Computed values

With r2SCAN+rVV10 and r2SCAN, we obtain for monoclinic ZnCdTe2 (space group Cm) a strongest Raman line of 126 cm-1, a strongest Raman line percent of area of 52, a strongest Raman line efficiency of 190 ×10⁻⁹ per cm per sr, a total Raman efficiency of 360 ×10⁻⁹ per cm per sr and a mean electronic permittivity of 7.52. With r2SCAN, we obtain for delta-tungstic oxide a strongest Raman line of 796 cm-1, a strongest Raman line percent of area of 26, a strongest Raman line efficiency of 4400 ×10⁻⁹ per cm per sr, a total Raman efficiency of 17000 ×10⁻⁹ per cm per sr and a mean electronic permittivity of 5.30. Experimentally, WO3 (P21/c) has an electronic permittivity of 5 (300 K). Calculations on monoclinic SrTeSe2 (space group Pm) with r2SCAN+rVV10 and r2SCAN yield a strongest Raman line of 89 cm-1, a strongest Raman line percent of area of 18, a strongest Raman line efficiency of 57000 ×10⁻⁹ per cm per sr, a total Raman efficiency of 320000 ×10⁻⁹ per cm per sr and a mean electronic permittivity of 11.31. With r2SCAN, we obtain for Cu2CdSiS4 (space group Pmn21) a strongest Raman line of 385 cm-1, a strongest Raman line percent of area of 28, a strongest Raman line efficiency of 1400 ×10⁻⁹ per cm per sr, a total Raman efficiency of 5000 ×10⁻⁹ per cm per sr and a mean electronic permittivity of 6.73. With r2SCAN+rVV10 and r2SCAN, we obtain for monoclinic tin(II) phosphite (SnHPO3) (space group Cc) a strongest Raman line of 2451 cm-1, a strongest Raman line percent of area of 21, a strongest Raman line efficiency of 190 ×10⁻⁹ per cm per sr, a total Raman efficiency of 870 ×10⁻⁹ per cm per sr and a mean electronic permittivity of 3.49. With r2SCAN, we obtain for Sc2WO6 (space group P42/mnm) a strongest Raman line of 844 cm-1, a strongest Raman line percent of area of 28, a strongest Raman line efficiency of 320 ×10⁻⁹ per cm per sr, a total Raman efficiency of 1200 ×10⁻⁹ per cm per sr and a mean electronic permittivity of 5.07. With r2SCAN, we obtain for tetragonal zinc silicate (Zn2SiO4) (space group I-42m) a strongest Raman line of 846 cm-1, a strongest Raman line percent of area of 47, a strongest Raman line efficiency of 41 ×10⁻⁹ per cm per sr, a total Raman efficiency of 87 ×10⁻⁹ per cm per sr and a mean electronic permittivity of 3.03. With r2SCAN, we obtain for rhombohedral PdBi2CaO6 (space group R3) a strongest Raman line of 66 cm-1, a strongest Raman line percent of area of 31, a strongest Raman line efficiency of 3200 ×10⁻⁹ per cm per sr, a total Raman efficiency of 10000 ×10⁻⁹ per cm per sr and a mean electronic permittivity of 6.76. Calculations on tetragonal TaIrO4 (space group I41md) with r2SCAN yield a strongest Raman line of 835 cm-1, a strongest Raman line percent of area of 55, a strongest Raman line efficiency of 7200 ×10⁻⁹ per cm per sr, a total Raman efficiency of 13000 ×10⁻⁹ per cm per sr and a mean electronic permittivity of 7.79. With r2SCAN+rVV10 and r2SCAN, we obtain for C12H24CaCl2N6O7 (space group C2) a strongest Raman line of 3486 cm-1, a strongest Raman line percent of area of 6, a strongest Raman line efficiency of 42 ×10⁻⁹ per cm per sr, a total Raman efficiency of 650 ×10⁻⁹ per cm per sr and a mean electronic permittivity of 2.55. With r2SCAN, we obtain for tetragonal InGeNbO6 (space group P42nm) a strongest Raman line of 621 cm-1, a strongest Raman line percent of area of 14, a strongest Raman line efficiency of 100 ×10⁻⁹ per cm per sr, a total Raman efficiency of 730 ×10⁻⁹ per cm per sr and a mean electronic permittivity of 4.85. Calculations on monoclinic Ga3InO6 (space group Cm) with r2SCAN yield a strongest Raman line of 220 cm-1, a strongest Raman line percent of area of 27, a strongest Raman line efficiency of 96 ×10⁻⁹ per cm per sr, a total Raman efficiency of 350 ×10⁻⁹ per cm per sr and a mean electronic permittivity of 3.88. Calculations on TiP2S6 (space group Fdd2) with r2SCAN yield a strongest Raman line of 385 cm-1, a strongest Raman line percent of area of 20, a strongest Raman line efficiency of 1300 ×10⁻⁹ per cm per sr, a total Raman efficiency of 6500 ×10⁻⁹ per cm per sr and a mean electronic permittivity of 5.53. With r2SCAN, we obtain for monoclinic neodymium niobate (NdNbO4) (space group C2/c) a strongest Raman line of 810 cm-1, a strongest Raman line percent of area of 25, a strongest Raman line efficiency of 320 ×10⁻⁹ per cm per sr, a total Raman efficiency of 1300 ×10⁻⁹ per cm per sr and a mean electronic permittivity of 4.40. Calculations on M'-erbium tantalate with r2SCAN yield a strongest Raman line of 820 cm-1, a strongest Raman line percent of area of 31, a strongest Raman line efficiency of 230 ×10⁻⁹ per cm per sr, a total Raman efficiency of 730 ×10⁻⁹ per cm per sr and a mean electronic permittivity of 4.33. With r2SCAN, we obtain for monoclinic Li2SeO4·H2O (space group P21) a strongest Raman line of 851 cm-1, a strongest Raman line percent of area of 26, a strongest Raman line efficiency of 75 ×10⁻⁹ per cm per sr, a total Raman efficiency of 290 ×10⁻⁹ per cm per sr and a mean electronic permittivity of 2.34. With r2SCAN, we obtain for orthorhombic Ag2BaGeS4 (space group I222) a strongest Raman line of 357 cm-1, a strongest Raman line percent of area of 48, a strongest Raman line efficiency of 2100 ×10⁻⁹ per cm per sr, a total Raman efficiency of 4400 ×10⁻⁹ per cm per sr and a mean electronic permittivity of 5.89. With r2SCAN, we obtain for monoclinic Lu2GeO5 (space group P21/c) a strongest Raman line of 846 cm-1, a strongest Raman line percent of area of 23, a strongest Raman line efficiency of 86 ×10⁻⁹ per cm per sr, a total Raman efficiency of 370 ×10⁻⁹ per cm per sr and a mean electronic permittivity of 3.68. Calculations on koettigite (Zn3(AsO4)2·8H2O) with r2SCAN+rVV10 and r2SCAN yield a strongest Raman line of 3206 cm-1, a strongest Raman line percent of area of 12, a strongest Raman line efficiency of 62 ×10⁻⁹ per cm per sr, a total Raman efficiency of 520 ×10⁻⁹ per cm per sr and a mean electronic permittivity of 2.81. With r2SCAN, we obtain for trigonal ScZnAgF6 (space group P-31c) a strongest Raman line of 487 cm-1, a strongest Raman line percent of area of 33, a strongest Raman line efficiency of 35 ×10⁻⁹ per cm per sr, a total Raman efficiency of 110 ×10⁻⁹ per cm per sr and a mean electronic permittivity of 2.41. With r2SCAN, we obtain for tetragonal BiAgF4 (space group P4/mmm) a strongest Raman line of 372 cm-1, a strongest Raman line percent of area of 74, a strongest Raman line efficiency of 150 ×10⁻⁹ per cm per sr, a total Raman efficiency of 210 ×10⁻⁹ per cm per sr and a mean electronic permittivity of 3.14. With r2SCAN+rVV10 and r2SCAN, we obtain for tetragonal GaCd2AgTe4 (space group I-42m) a strongest Raman line of 123 cm-1, a strongest Raman line percent of area of 48, a strongest Raman line efficiency of 3900 ×10⁻⁹ per cm per sr, a total Raman efficiency of 8300 ×10⁻⁹ per cm per sr and a mean electronic permittivity of 8.51.